When a (0001) surface slab of lanthanum (thickness ~9 Å, Sm replacing the outermost La atoms) is calculated with DFT-PBE, the mean NN distance is 3.758 Å, the z_max − z_min of the atomic positions is 6.128 Å and the substituent–host nearest-neighbor distance in the film is 3.758 Å.
We ran r²SCAN+rVV10, with polar phonons by Feynman's polaron on CsCu3S2 (P-3m1) and found that its Fröhlich polaron mass for electrons is 0.537 mₑ and its hole large-polaron effective mass is 1.080 mₑ.
We ran r²SCAN+D4 on CNSeI (Pnma) and found that its cell volume per atom is 26.4 Å³/atom.
We ran DFT-PBE on Zr9Os8Cl2 (P-4m2) and found that its magnetization M is 0.00 μB/atom.
We ran r²SCAN+rVV10 on LiBr3·2H2O (P1) and found that its static relative permittivity is 9.6.
When Y2NbReN6 (R3) is calculated with HSE06 with spin-orbit coupling, the theoretical energy band gap is 2.05 eV.
When CaZn2Al3 (P6/mmm) is calculated with DFT (r2SCAN), the cell volume per atom is 18.7 Å³/atom.
When UIrSn2 (C2/m) is calculated with DFT-PBE, the ρ_calc is 11.75 g/cc, the decomposition energy (negative if stable) is 143 meV atom⁻¹ and the cohesion energy is 5.19 eV/atom.
We ran DFT (r2SCAN) on Mn3Ni2Si (Fd-3m) (remark: the magnetic order is undecided) and found that its magnetization M is 0.70 μB/atom.
When w-BN (P63mc) (-2.4% biaxial strain in the (10-10) plane) is calculated with DFT-PBE, the theoretical energy band gap is 5.08 eV. As measured, unstrained BN (hexagonal, P63/mmc) has a band gap of 6.4 eV (approximate).
When La2Ni11Al6 (R-3m) is calculated with DFT (r2SCAN), the magnetization M is 0.00 μB/atom.
When V2CN (R-3m) (non-spin-polarized) is calculated with DFT (r2SCAN), the ρ_calc is 6.04 g/cc, the cohesion energy is 6.30 eV/atom and the DOS at EF is 0.50 per eV per atom.
We ran PET-OMat-S (machine-learned potential) on Y2ScGaN4 (R-3m) (remark: without LO-TO splitting) and found that its ω_max(Γ) is 592 1/cm.
We ran DFT (LDA) on an atomically thin sheet of SnGeSe4 (C2/m) (thickness of 3 layers) and found that its cleavage energy is 0.31 J/m2.
When fcc Ca (Fm-3m) (+1% biaxial strain in the (111) plane) is calculated with DFT-PBE, the energy relative to the unstrained structure is 1.115 meV atom⁻¹ and the avg. in-plane stress (+ = tension) is 0.484 GPa.
We ran PBE+D3(BJ) on an atomically thin sheet of FeNbSe4 (Cm) (thickness of 5 layers) (remark: doubtful) and found that its cleavage energy is 0.54 J/m2.
When Sn4SbAs3 (Pm-3m) is calculated with AM05 (remark: doubtful: it includes the strain energy of another functional's geometry), the enthalpy of mixing ΔH_mix from the Fm-3m end members SnAs and SnSb is 30.03 meV atom⁻¹.
When Sr7Mn2O11 (I4/mmm) is calculated with DFT (r2SCAN), the ρ_calc is 5.26 g/cc, the decomposition energy (negative if stable) is 28 meV atom⁻¹ and the cohesion energy is 5.32 eV/atom.
We ran DFT (r2SCAN) on NbCuRhAl (P4mm) and found that its ΔEf is -0.49 eV/atom.
We ran GW (G0W0@PBE) on lithium metathioborate (P3m1) (uniaxially strained by +2% along [0001]) and found that its theoretical smallest valence-to-conduction band gap at the same k-point is 2.530 eV.
When Sc2GaN3 (I4/mmm) is calculated with DFT-PBEsol, the hole effective mass mh* harmonically averaged over directions is 0.342 mₑ, the Hill-averaged shear modulus GH is 145.7 GPa, the VRH Young's modulus is 355.2 GPa, the elastic stiffness constant C11 is 421.6 GPa and the elastic stiffness constant C12 is 69.43 GPa.
When Cs2NaHoCl6 (Fm-3m) is calculated with r²SCAN+rVV10, the ΔEf is -2.54 eV/atom.
We ran PBEsol, quasi-harmonic to first order on Mg2Pd5CdPb2 (R3m) and found that its direction-averaged linear CTE at 300 K from PBEsol is 18.2 ×10⁻⁶ K⁻¹, its GGA-PBEsol mean Grüneisen coefficient at 300 K is 2.59 and its PBEsol thermal pressure coefficient at 300 K is 6.04 MPa/K.
When NaSrAs (Pnma) is calculated with r²SCAN, of the electrons alone, at long wavelengths, the refractive index anisotropy (Δn) is 0.046 and the index of refraction (n) is 2.696.
When Al7N5 (P3m1) is calculated with DFT (r2SCAN), the ρ_calc is 3.02 g/cc, the decomposition energy (negative if stable) is 116 meV atom⁻¹, the cohesion energy is 5.33 eV/atom and the DOS at EF is 0.12 per eV per atom.
When Ac2ThN2 (P-3m1) is calculated with DFT (r2SCAN), the maximum atomic magnetic moment μ_max is 0.12 μB, the saturation magnetization is 0.14 T and the unsigned degree of spin polarisation at EF is 14 %.
When a Zn(Ru) center (site 2 of 2) in PtPdRu2Si4 (Pm) (25% Zn doping) is calculated with AM05, the theoretical electronic gap between occupied and empty levels is 0.000 eV.
When GaAs containing 10^18.7 Zn atoms/cm³, grown at 800 °C and anion richness 0.3 (0 = anion-poor, 1 = anion-rich) is calculated with r²SCAN (remark: in holes, at the solubility limit), the log10 of the doping limit in cm⁻³ is 20.37.
When CoMnSi2N4 (P2221) is calculated with DFT (r2SCAN), the ρ_calc is 4.56 g/cc and the cohesion energy is 5.43 eV/atom.
We ran GW (G0W0@PBE) on HfPdSi (F-43m) and found that its theoretical smallest valence-to-conduction band gap at the same k-point is 2.046 eV.
We ran r²SCAN+rVV10 on PaC (Pmm2) and found that its cell volume per atom is 18.2 Å³/atom.
We ran DFT (r2SCAN) on ZrReTc (R3m) and found that its shear modulus of elasticity is 28 GPa and its Young's modulus is 80 GPa.